Calculated properties

DFT-PBEsol predicts that SnGe2SiTe8 (P-4) has a ρ_calc of 5.462 g cm⁻³, a mean nearest-neighbour (NN) spacing of 2.581 Å, a lattice constant a of 6.047 Å, a c lattice constant of 10.92 Å and a mean bond length between the Te site and its 2 nearest neighbours of 2.626 Å. DFT-r2SCAN predicts that Ni₂TiHf (R3̄m) has a NN Ti–Ni separation of 2.48 Å and a NN Hf–Ni separation of 2.61 Å. r²SCAN0 predicts that SrB₄O₇ (Pmn2₁) has an εs of 8.7. r²SCAN+U gives jimboite (Mn₃B₂O₆) an E_above_hull of 0.0 meV/atom and a ρ_calc of 4.07 g cm⁻³. Experimentally, Mn3B2O6 (Pnnm) has a density of 4.09 g/cm³ (jimboite, calculated from cell, X-ray). DFT-r2SCAN gives BaCs₂P₂O₇ (P2₁/c) a per-atom electron population of the occupied Cs(5p) states of 6.0, a centroid of the occupied Cs 5p PDOS (E_VBM = 0) of -6.42 eV, a per-atom electron population of the occupied Ba(5p) states of 5.9, a centroid of the occupied Ba 5p PDOS (E_VBM = 0) of -10.29 eV, a per-atom electron population of the occupied P(3p) states of 1.1 and a centroid of the occupied P 3p PDOS (E_VBM = 0) of -4.65 eV. DFT-HSE06 predicts that NiLa₅I₅ (C2/m) has an enthalpy of formation of -1.19 eV atom⁻¹. DFT-r2SCAN predicts that Ru₅V₂ZrB₂ (P4/mbm) has a product of resistivity and electron mean free path along the least favourable axis of 86.3 ×10⁻¹⁶ Ω m². DFT-PBEsol predicts that Nb₃Ta₅ (P4/mmm) (-0.75% biaxial strain in the (001) plane) has a volume of 17.5 Å3/atom. DFT-r2SCAN predicts that Mg2TiRh4Ge (P4/mmm) has a Re εr at 633 nm wavelength of 8.1 and an Im(ε) at 633 nm of 21. EAM (force field) gives Au₇Cu₂ (P3̄1m) a GH of 33.94 GPa, a Young's modulus E in the Hill approximation of 95.18 GPa, a C11 of 219.3 GPa, a C12 of 140.4 GPa, a C13 of 127.3 GPa and a C33 of 232.7 GPa. MACE-MPA-0 (machine-learned potential) predicts that the (100) facet of NiMgP (P4/nmm) (9.4 Å film) has a surface energy per unit area of 0.94 J/m^2. MS1 gives RbCsTe (F4̄3m) an electron effective mass m* of 0.35 m_0.